Zn2SSe (#115), -3% isotropic strain within the (001) plane | DFT (PBE) | volume: 21.8 Å³/atom
KAgMnF7 (#146) | r2SCAN+U | volume: 13.9 Å³/atom